Formula  Space group  Functional  Result
monoclinic CsInP2Zn  C2/m, monoclinic  r²SCAN  cell volume V 569.5 Å³; number of formula units Z 4; volume per atom 28.47 Å³
cubic Ba2NiO6Re  Fm-3m, cubic  r2SCAN+U  cell volume V 523.6 Å³; number of atoms in the cell 40
monoclinic Eu5I3O10Se2  C2/m, monoclinic  r²SCAN  cell volume V (40 atoms) 771.2 Å³; volume per atom 19.28 Å³
tetragonal CuPtW6  P4/mmm, tetragonal  EAM (force field)  cell volume V 133.3 Å³; number of atoms in the cell 8; volume per atom 16.67 Å³